First-principles data

formula  method  remark  Schottky barrier Φn [eV]  Schottky barrier Φp [eV]
interface between Gd3Si5 and ZnO (0001)  r2SCAN with HSE06 band edges  this method failed its lab check; 4f levels left out  -0.75  3.25